Computed values

Crystal, Symmetry, Functional, Real part ε1 of the complex permittivity for 633 nm light, Imaginary part of the relative permittivity at 633 nm
Hf6IrBi2, P-62m, r2SCAN meta-GGA, 2.3, 25